formula, symmetry, system, functional, result
Ba2MnTeO6, Fm-3m, calculated at 300 K, r²SCAN+U, ω at 50% κph accumulation (100 nm grains) 87 1/cm; ω at 90% κph accumulation (100 nm grains) 222 1/cm
YAlSe3, Pm, calculated at 600 K, r²SCAN+rVV10, ω at 50% κph accumulation (100 nm grains) 65 1/cm; ω at 90% κph accumulation (100 nm grains) 166 1/cm
MgMn2O4, I41/a, calculated at 300 K, r²SCAN+U, ω at 50% κph accumulation (100 nm grains) 105 1/cm; ω at 90% κph accumulation (100 nm grains) 290 1/cm
LiFe2F6, P42nm, at 300 K, r²SCAN+U, ω at 50% κph accumulation (100 nm grains) 78 1/cm; ω at 90% κph accumulation (100 nm grains) 183 1/cm
Tl2B2Se7, C2/c, calculated at 600 K, r²SCAN+rVV10, ω at 50% κph accumulation (100 nm grains) 21 1/cm; ω at 90% κph accumulation (100 nm grains) 125 1/cm
Y2O2Se, P-3m1, calculated at 300 K, DFT-r2SCAN, ω at 50% κph accumulation (100 nm grains) 109 1/cm; ω at 90% κph accumulation (100 nm grains) 171 1/cm
NbS4, C2/c, calculated at 300 K, r²SCAN+rVV10, ω at 50% κph accumulation (100 nm grains) 76 1/cm; ω at 90% κph accumulation (100 nm grains) 138 1/cm
Ba2SrCaS4, P2/m, calculated at 300 K, r²SCAN+rVV10, ω at 50% κph accumulation (100 nm grains) 60 1/cm; ω at 90% κph accumulation (100 nm grains) 134 1/cm
CaV(BO3)2, P-1, calculated at 600 K, r²SCAN+U, ω at 50% κph accumulation (100 nm grains) 117 1/cm; ω at 90% κph accumulation (100 nm grains) 342 1/cm
RuPS, P21/c, calculated at 300 K, DFT-r2SCAN, ω at 50% κph accumulation (100 nm grains) 145 1/cm; ω at 90% κph accumulation (100 nm grains) 263 1/cm
clinocervantite (SbO2), -, calculated at 300 K, DFT-r2SCAN, ω at 50% κph accumulation (100 nm grains) 100 1/cm; ω at 90% κph accumulation (100 nm grains) 270 1/cm
Na2CuAs, Cmcm, at 300 K, DFT-r2SCAN, ω at 50% κph accumulation (100 nm grains) 58 1/cm; ω at 90% κph accumulation (100 nm grains) 146 1/cm
Sc2CrTeO8, Cmmm, calculated at 300 K, DFT-r2SCAN, ω at 50% κph accumulation (100 nm grains) 124 1/cm; ω at 90% κph accumulation (100 nm grains) 311 1/cm
MgH2Se2O8, P21/c, at 300 K, DFT-r2SCAN, ω at 90% κph accumulation (100 nm grains) 233 1/cm
MgRuIrO6, P-31c, calculated at 600 K, DFT-r2SCAN, ω at 50% κph accumulation (100 nm grains) 96 1/cm; ω at 90% κph accumulation (100 nm grains) 242 1/cm
Y2CSe, R-3m, at 600 K, DFT-r2SCAN, ω at 50% κph accumulation (100 nm grains) 107 1/cm; ω at 90% κph accumulation (100 nm grains) 185 1/cm
3R-MoTe2, -, calculated at 300 K, r²SCAN+rVV10, ω at 50% κph accumulation (100 nm grains) 65 1/cm; ω at 90% κph accumulation (100 nm grains) 103 1/cm
Zr4O5N2, I4cm, calculated at 600 K, DFT-r2SCAN, ω at 50% κph accumulation (100 nm grains) 72 1/cm; ω at 90% κph accumulation (100 nm grains) 243 1/cm
La6UO12, R-3, calculated at 300 K, DFT-r2SCAN, ω at 50% κph accumulation (100 nm grains) 60 1/cm; ω at 90% κph accumulation (100 nm grains) 160 1/cm
Zn2GeSiN4, I-42m, calculated at 600 K, DFT-r2SCAN, ω at 50% κph accumulation (100 nm grains) 117 1/cm; ω at 90% κph accumulation (100 nm grains) 234 1/cm
Cs3Nb2Br9, P63/mmc, calculated at 300 K, r²SCAN+rVV10, ω at 50% κph accumulation (100 nm grains) 25 1/cm; ω at 90% κph accumulation (100 nm grains) 205 1/cm
PbO2, I41/amd, calculated at 300 K, DFT-r2SCAN, ω at 50% κph accumulation (100 nm grains) 72 1/cm; ω at 90% κph accumulation (100 nm grains) 390 1/cm
La2(CN2)NCl, Cmmm, at 600 K, DFT-r2SCAN, ω at 50% κph accumulation (100 nm grains) 73 1/cm; ω at 90% κph accumulation (100 nm grains) 297 1/cm
Th(AsO4)F, C2/m, at 300 K, DFT-r2SCAN, ω at 50% κph accumulation (100 nm grains) 54 1/cm